Calculated properties

* intermetallic Sr₂PtCu (space group Amm2): r2SCAN ρλ along the worst axis 38.6 ×10⁻¹⁶ Ω m²
* monoclinic HfO2 (space group P21/c), Lu on Hf's site next to Mg on Hf's site: HSE06 (remark: the host may rearrange around Lu_Hf–Mg_Hf(+2)) total magnetisation (charge state +2) 3 μ_B
* Nb4GaGeC2 (space group P-6m2): r2SCAN number of 4d electrons per niobium atom in filled states 4.1, centroid of the occupied Nb 4d PDOS (EF = 0) -3.30 eV, number of 4s electrons per gallium atom in filled states 1.1, centroid of the occupied Ga 4s PDOS (EF = 0) -6.45 eV, number of 4p electrons per gallium atom in filled states 2.1, centroid of the occupied Ga 4p PDOS (EF = 0) -2.84 eV
* intermetallic La₂AgAu₂ (space group P4/mbm): r2SCAN R at λ = 450 nm 38 %, R at λ = 550 nm 50 %, R at λ = 633 nm 61 %, R at λ = 650 nm 62 %
* melilite-type Sr₂MnGe₂OS₆, spins antiparallel between neighbouring (100) planes: LDA+U (remark: doubtful: it includes the strain energy of another functional's geometry) energy referenced to the solution from a ferromagnetic initial guess -10.57 meV per Mn atom
* ThSe₂Cl₂ (space group C2/m), under biaxial strain of +1.5% in the (001) plane: MACE-MPA-0+D3(BJ) (machine-learned potential) mean atomic volume 29.2 A^3/atom
* C₁₀H₁₃NO₄ (space group P1̄): r2SCAN+rVV10 mean atomic volume 8.6 A^3/atom
* intermetallic NiPd₁₄Cu (space group Amm2): r2SCAN plasma frequency 4.79 eV, rms electron group velocity at EF 3.57 ×10⁵ m/s, interconnect figure of merit ρλ 9.82 ×10⁻¹⁶ Ω m², lowest plasma frequency ωp 4.08 eV, max. plasma freq. 5.28 eV, ρλ product along the best axis 8.20 ×10⁻¹⁶ Ω m²
* ordered Mg₀.₅Cd₀.₅O (space group Pmmn): HSE06 calculated Eg^dir 3.095 eV, reciprocal of the direction-averaged inverse hole effective mass 1.194 m₀
* cesium tin chloride CsSnCl₃ (space group Pnma): HSE06 calculated band gap 1.82 eV; vs experiment: CsSnCl3 (phase not stated): band gap 2.8 eV
* chalcopyrite MgGeSb₂: r2SCAN powder SHG coefficient 302 pm/V, d_max for E(2ω) ∥ E(ω) 413 pm/V, Miller's rule coefficient Δ 0.174 pm/V
* thallium nickel fluoride Tl₂Ni₃F₈ (space group C2/m): r2SCAN+U (remark: the magnetic order is undecided) largest local moment 1.74 μ_B, saturation magnetic polarisation Js 0.34 T, magnetic energy difference ΔE = E_other − EFM (lowest-energy other order) 0.0 meV per magnetic atom